Computed values

| crystal | space group | functional | result |
|---|---|---|---|
| Co$_{2}$FeNiPt$_{2}$ | Cmmm | DFT (r2SCAN) | volume of the conventional unit cell (12 atoms) 152.4 Å³; volume per atom 12.70 Å³ |
| GaInS$_{2}$ | P6$_{3}$mc | vdW-DF-cx | conventional cell volume 189.7 Å³; number of formula units Z 2 |
| CoIr | P$\bar{3}$m1 | MACE-MPA-0 (machine-learned potential) | unit cell volume (Z = 4) 104.5 Å³; volume per atom 13.06 Å³ |
| La$_{4}$Mg$_{2}$N$_{4}$S | P$\bar{3}$m1 | r2SCAN+rVV10 | unit cell volume 193.8 Å³; number of atoms in the cell 11 |
| C$_{4}$H$_{10}$N$_{2}$O$_{10}$Zn | C2/c | r2SCAN+rVV10 | unit cell volume (108 atoms) 942.8 Å³ |
| Pt7Ge(SO4)8 | P-1 | HSEsol | unit cell volume (Z = 1) 712.3 Å³ |
| HgCdSBr | Cmmm | SCAN | conventional cell volume 875.2 Å³; number of formula units Z 8; volume per atom 27.35 Å³ |
| AlGa$_{2}$N$_{4}$Y | I$\bar{4}$m2 | PET-OMAD-S (machine-learned potential) | unit cell volume 171.7 Å³; number of atoms in the cell 16 |
| CoGa$_{2}$Zn | P$\bar{4}$2$_{1}$m | DFT (PBE) | unit-cell volume 254.7 Å³; number of formula units Z 4; volume per atom 15.92 Å³ |
| Cd$_{3}$S$_{3}$Te$_{2}$Zn$_{2}$ | I$\bar{4}$m2 | PET-OMAD-S (machine-learned potential) | conventional cell volume 517.9 Å³; number of atoms in the cell 20 |
| GaIn2AlN4 | #82 | BLYP+D3(BJ) | cell volume 214.5 Å³; number of formula units Z 2; volume per atom 13.41 Å³ |
| MgGa2Te4 | P-42m | DFT (PBEsol) | cell volume V (Z = 1) 219.9 Å³ |
| VFeO3 | R3c | PET-OMat-S (machine-learned potential) | unit cell volume (hexagonal axes, 30 atoms) 319.0 Å³; volume per atom 10.63 Å³ |
| CaGa$_{4}$Mn$_{3}$O$_{12}$ | Im$\bar{3}$ | r2SCAN+U | cell volume (Z = 2) 399.2 Å³ |
| TiVCSi | P-3m1 | DFT (r2SCAN) | unit cell volume 96.03 Å³; number of formula units Z 2 |
| InIrLi$_{2}$ | F$\bar{4}$3m | DFT (r2SCAN) | unit cell volume (Z = 4) 245.6 Å³ |
| Hg2SnSe2Te | Imm2 | PET-MAD-S 1.6 (machine-learned potential) | volume of the unit cell (Z = 2) 319.8 Å³ |
| Ni$_{3}$O$_{4}$ | Cmmm | r2SCAN+U | unit cell volume (Z = 2) 138.7 Å³; volume per atom 9.910 Å³ |
| Ga$_{6}$LaZn | P4/mmm | r2SCAN+SOC | volume of the unit cell 155.2 Å³; number of formula units Z 1 |
| AuCl$_{3}$Li$_{2}$ | C2/m | r2SCAN+rVV10 | unit-cell volume 526.8 Å³; number of atoms in the cell 24 |
| alpha-bismuth triborate | - | r2SCAN+rVV10 | volume of the unit cell (20 atoms) 216.0 Å³; volume per atom 10.80 Å³ |
| Mo3CAs | Cmcm | PET-OMAD-S (machine-learned potential) | unit cell volume 267.0 Å³; number of formula units Z 4; volume per atom 13.35 Å³ |
| (C6H2O2Cl2)(Br2) | P-1 | r2SCAN+D4 | volume of the conventional unit cell 239.7 Å³; number of atoms in the cell 14 |
| rutile-type tantalum dioxide | - | mBEEF | unit-cell volume 69.69 Å³; number of formula units Z 2 |
| rhombohedral lanthanum aluminate | - | WC | unit cell volume (hexagonal axes, Z = 6) 326.2 Å³ |
| ThCr2Si2-type LaCo2P2 | I4/mmm | DFT (PBEsol) | volume of the unit cell 153.8 Å³; number of atoms in the cell 10 |
| hexagonal sodium antimonide | - | DFT (PBEsol) | cell volume 231.1 Å³; number of atoms in the cell 8 |
| AlN$_{2}$Y | P3m1 | vdW-DF2 | unit cell volume (Z = 1) 61.25 Å³; volume per atom 15.31 Å³ |
| copper(II) selenide | Fm$\bar{3}$m | rSCAN | unit cell volume (8 atoms) 133.4 Å³ |
| AsGa$_{3}$Sb$_{2}$ | P3m1 | DFT (PBEsol) | unit cell volume (Z = 1) 159.5 Å³; volume per atom 26.58 Å³ |
| AlSi$_{3}$Sr | I4mm | DFT (PBEsol) | unit-cell volume (10 atoms) 198.7 Å³ |
| vanadium pentoxide | Cc | DFT (PBEsol) | unit cell volume 496.5 Å³; number of formula units Z 4; volume per atom 17.73 Å³ |